Computed values

At the r2SCAN+U and HSE06 level, Rh2MnO4 (space group Fd-3m, no. 227) shows a static dielectric constant ε0 of 9.5.
At the DFT (r2SCAN) level, SrHf4As6O24 (space group R-3, no. 148) shows a static dielectric constant ε0 of 10.7.
At the DFT-PBEsol level, ScAcK2Se4 (space group P2/m, no. 10) shows a static dielectric constant ε0 of 17.8.
At the r2SCAN and r2SCAN+rVV10 level, In3AsSe2S (space group Pmn2_1, no. 31) shows a static dielectric constant ε0 of 12.4.
According to r2SCAN+D4, brucite Mg(OH)2 (space group P-3m1) has a static dielectric constant ε0 of 7.2. When it is measured, the static permittivity is 8.9 (brucite).
According to DFT (r2SCAN), MgCu2SiSe4 (space group I-42m, no. 121) has a static dielectric constant ε0 of 9.2.
At the DFT (r2SCAN) level, SrMg2Ga2N4 (space group P4/m) shows a static dielectric constant ε0 of 17.9.
At the r2SCAN+U and HSE06 level, VCrCa2O7 (space group Cm, no. 8) shows a static dielectric constant ε0 of 9.6.